{"compound": "Zr3Al3C5", "space_group": "P63/mmc", "method": "DFT (r2SCAN)", "E_above_hull [meV/atom]": 0.0, "cohesive energy (E_coh) [eV atom⁻¹]": 6.68, "DOS at the Fermi level [per eV per atom]": 0.08, "bare Sommerfeld coefficient [mJ/(mol K²)]": 2.2, "crystallographic density Dx [g/cm^3]": 5.13, "experimental value": "density = 5.02 g/cm³ (ceramic)"}